crystal  space group  system  theory  remark  result
GaPSe2S2  No. 1  -  r²SCAN  signs depend on the cell's orientation  second-harmonic coefficient (d23) -3.47 pm/V; second-harmonic coefficient (d22) 2.82 pm/V; second-harmonic coefficient (d33) -2.66 pm/V; second-harmonic coefficient (d12) 0.36 pm/V
RhIn8Bi2  No. 8  -  r²SCAN  -  resistivity times mean free path along worst axis 27.8 ×10⁻¹⁶ Ω m²
BaSr3Li4Sb4  No. 12  -  MS-B86bl  doubtful: it includes the strain energy of another functional's geometry  formation energy -1.0 eV/atom
PbCd2Cl6  No. 162  -  r2SCAN+rVV10  -  bulk over shear modulus 3.39; longitudinal sound speed 3.55 km/s; transverse sound speed 1.64 km/s; mean sound speed 1.84 km/s; Debye temperature 183 K; minimum lattice thermal conductivity 0.42 W/(m K)
Y6SbP2S3  C2/m  -  r²SCAN  -  states at Fermi level with spin-orbit coupling 0.30 per eV per atom
VRuIrZn  No. 216  -  r²SCAN  -  permittivity at 633 nm (ε1) 22; permittivity at 633 nm (ε2) 54
Y3Ni2Ga7  Cmmm  -  r²SCAN  -  plasma energy 4.3 eV; root mean square Fermi speed 0.53 ×10⁶ m/s; states of both spins at Fermi level 0.45 per eV per atom; electron phonon coupling lambda 0.49; transport electron phonon coupling 0.50; phonon energy below which half of the transport coupling lies 13 meV
Rh2Cm5O12  No. 12  -  r²SCAN  -  formation energy with spin-orbit coupling -2.678 eV/atom; states at Fermi level with spin-orbit coupling 0.41 per eV per atom
Ba2IrAu3Sn4  No. 115  -  r²SCAN  -  absorption of a small sphere in water (400 to 700 nm) 23 μm²/μm³; absorption of a small sphere in water (700 to 1350 nm) 5.7 μm²/μm³
MoZn4In7Sn4Sb15I  No. 1  -  HSE  -  computed least direct gap 0.63 eV
SrAg2Sn2  I4/mmm  -  r2SCAN+rVV10, with independent particles  -  film's extinction coefficient k at 248 nm 2.16; film's refractive index n at 248 nm 1.31
CsMgSbCl6  No. 149  -  r2SCAN+rVV10 shifted to the HSE06 gap  -  onset of direct absorption at 1 per μm 4.44 eV; computed onset above band gap 0.09 eV; onset of direct absorption at 10 per μm 4.46 eV; direct absorption at 589 nm 0.00 per μm; efficiency of an ideal solar cell 0.5 μm thick by direct absorption 0.0 %
Sr2CaMoN4  No. 31  -  r²SCAN  -  mean Bader charge (Sr) 1.47 e; mean Bader charge (Ca) 1.49 e; mean Bader charge (Mo) 2.17 e; mean Bader charge (N) -1.65 e
Rb3Tl2InCl6  No. 12  -  r2SCAN+rVV10  -  hole mass (along b) 4.3 m_e; hole mass (along c) 6.5 m_e
Nb2BS MAX phase  -  -  r²SCAN  -  interband ε2 (0.5 eV) 32; interband ε2 (0.75 eV) 43; interband ε2 (1 eV) 43; interband ε2 (1.25 eV) 28; interband ε2 (1.5 eV) 17; interband ε2 (2 eV) 13
ThTc2Si2  No. 139  (105) surface plane  r²SCAN  -  surface energy 1.7 J/m2